First-principles data

Q: What does G₀W₀@r2SCAN give for Cs$_{2}$TlMgBr$_{6}$ (space group Fm$\bar{3}$m, #225)?
A: The band narrowing at E$_{F}$ from r2SCAN to G0W0 is -16 %, the G0W0 occupied bandwidth (r2SCAN starting point) is 5.17 eV and the quasiparticle residue Z$_{F}$ at the Fermi surface in G₀W₀ starting from r2SCAN is 0.546.